Simulation summary

r²SCAN with HSE06 band edges predicts that Mg on Ga's site in defect chalcopyrite ZnGa2S4 (I-4) (site 2b at 0 0 0.5) (remark: further charges may be stable) has a zero-phonon line (ZPL) for electron capture at q = 0 of 2.84 eV, a relaxation energy E_rel (electron capture, initial charge 0) of 0.60 eV, a mean phonon energy ħω for electron capture at q = 0 of 26 meV, a lower bound on the Huang–Rhys factor S for electron capture in charge state 0 of 22.9, a classical barrier height E_b for radiationless electron capture at defect charge 0 of 2.12 eV and a PL peak position for radiative electron capture by the 0 charge state of 2.25 eV. r²SCAN with HSE06 band edges gives a H interstitial defect (H_i) in ullmannite-type IrSbSe a zero-phonon line (ZPL) for hole capture at q = -1 of 1.21 eV, a relaxation energy for hole capture in charge state -1 of 0.36 eV, an average phonon energy for hole capture in charge state -1 of 124 meV, a ΔE_b (classical, nonradiative hole capture, q = -1) of 0.51 eV, a photoluminescence peak energy for radiative recombination of a valence-band hole with the defect in charge state -1 of 0.85 eV and a spectral width of the emission at room temperature (h⁺ capture, initial q = -1) of 0.50 eV. r²SCAN+rVV10 with HSE06 band edges predicts that Al incorporated on the Si sublattice (Al_Si) in Na2SiO2(OH)2·4H2O (P-1, triclinic) has a zero-phonon line (ZPL) for electron capture at q = 0 of 4.00 eV, a relaxation energy E_rel (electron capture, initial charge 0) of 1.46 eV, a mean phonon energy ħω for electron capture at q = 0 of 164 meV, a classical barrier height E_b for radiationless electron capture at defect charge 0 of 1.10 eV, a PL peak position for radiative electron capture by the 0 charge state of 2.54 eV and a full width at half maximum of the emission band at room temperature for electron capture at charge 0 of 1.16 eV. r²SCAN with HSE06 band edges gives the O self-interstitial (O_i) in orthorhombic TiCaO3 (remark: By its imaginary polar vibration the perfect crystal would distort at 0 K, and these numbers are for the undistorted form) a zero-phonon line (ZPL) for hole capture at q = -2 of 2.15 eV, a relaxation energy for hole capture in charge state -2 of 1.18 eV, an average phonon energy for hole capture in charge state -2 of 48 meV, a Huang–Rhys factor (lower bound) for hole capture in the -2 charge state of 24.5, a ΔE_b (classical, nonradiative hole capture, q = -2) of 0.20 eV and a photoluminescence peak energy for radiative recombination of a valence-band hole with the defect in charge state -2 of 0.98 eV. r²SCAN with HSE06 band edges predicts that a N vacancy (V_N) in BeCN2 (I-4m2, tetragonal) has a zero-phonon line (ZPL) for hole capture at q = 0 of 3.39 eV, a relaxation energy for hole capture in charge state 0 of 1.52 eV, an average phonon energy for hole capture in charge state 0 of 113 meV, a Huang–Rhys factor (lower bound) for hole capture in the 0 charge state of 13.5, a ΔE_b (classical, nonradiative hole capture, q = 0) of 0.57 eV and a photoluminescence peak energy for radiative recombination of a valence-band hole with the defect in charge state 0 of 1.87 eV. HSE06 gives Nb incorporated on the Zr sublattice (Nb_Zr) in ordered Hf0.25Zr0.75O2 (P1, triclinic) (at (0.53, 1.0, 0.5), Wyckoff 1a) a zero-phonon line (ZPL) for hole capture at q = 0 of 3.68 eV, a relaxation energy for hole capture in charge state 0 of 0.99 eV, an average phonon energy for hole capture in charge state 0 of 76 meV, a Huang–Rhys factor (lower bound) for hole capture in the 0 charge state of 13.1, a ΔE_b (classical, nonradiative hole capture, q = 0) of 1.82 eV and a photoluminescence peak energy for radiative recombination of a valence-band hole with the defect in charge state 0 of 2.69 eV. r²SCAN with HSE06 band edges predicts that Mo incorporated on the Ta sublattice (Mo_Ta) in Pd3Ta2Se8 (Pbam, orthorhombic) (remark: further charges may be stable) has a zero-phonon line (ZPL) for hole capture at q = 0 of 0.80 eV, a relaxation energy for hole capture in charge state 0 of 0.05 eV, a photoluminescence peak energy for radiative recombination of a valence-band hole with the defect in charge state 0 of 0.75 eV and a spectral width of the emission at room temperature (h⁺ capture, initial q = 0) of 0.12 eV. r²SCAN with HSE06 band edges gives an Ag vacancy (V_Ag) in AlZn2AgSe4 (I-42m, tetragonal) (remark: further charges may be stable) a zero-phonon line (ZPL) for electron capture at q = 0 of 1.93 eV, a relaxation energy E_rel (electron capture, initial charge 0) of 0.41 eV, a mean phonon energy ħω for electron capture at q = 0 of 23 meV, a lower bound on the Huang–Rhys factor S for electron capture in charge state 0 of 17.8, a classical barrier height E_b for radiationless electron capture at defect charge 0 of 1.44 eV and a PL peak position for radiative electron capture by the 0 charge state of 1.53 eV. r²SCAN with HSE06 band edges predicts that Cl on O's site in SrAu2O4 (I41/a) has a zero-phonon line (ZPL) for hole capture at q = 0 of 2.36 eV, a relaxation energy for hole capture in charge state 0 of 0.30 eV, an average phonon energy for hole capture in charge state 0 of 55 meV, a Huang–Rhys factor (lower bound) for hole capture in the 0 charge state of 5.5 and a photoluminescence peak energy for radiative recombination of a valence-band hole with the defect in charge state 0 of 2.06 eV. r²SCAN+rVV10 with HSE06 band edges gives Sr incorporated on the Au sublattice (Sr_Au) in Au2Se3O10 (Cmc21, orthorhombic) (remark: further charges may be stable) a zero-phonon line (ZPL) for hole capture at q = -1 of 1.43 eV, a relaxation energy for hole capture in charge state -1 of 0.38 eV, an average phonon energy for hole capture in charge state -1 of 21 meV, a Huang–Rhys factor (lower bound) for hole capture in the -1 charge state of 17.8, a ΔE_b (classical, nonradiative hole capture, q = -1) of 0.74 eV and a photoluminescence peak energy for radiative recombination of a valence-band hole with the defect in charge state -1 of 1.06 eV. r²SCAN with HSE06 band edges predicts that La on Ta's site in Ba2LaTaO6 (P21/c) (remark: further charges may be stable) has a zero-phonon line (ZPL) for electron capture at q = -1 of 3.73 eV, a relaxation energy E_rel (electron capture, initial charge -1) of 0.53 eV, a mean phonon energy ħω for electron capture at q = -1 of 63 meV, a lower bound on the Huang–Rhys factor S for electron capture in charge state -1 of 8.5, a classical barrier height E_b for radiationless electron capture at defect charge -1 of 4.82 eV and a PL peak position for radiative electron capture by the -1 charge state of 3.20 eV. r²SCAN with HSE06 band edges predicts that a N vacancy (V_N) in Hf2ON2 (P1, triclinic) (at (0.98, 0.2, 0.92), Wyckoff 1a) (remark: further charges may be stable) has a zero-phonon line (ZPL) for hole capture at q = +1 of 1.86 eV, a relaxation energy for hole capture in charge state +1 of 0.65 eV, an average phonon energy for hole capture in charge state +1 of 49 meV and a photoluminescence peak energy for radiative recombination of a valence-band hole with the defect in charge state +1 of 1.21 eV.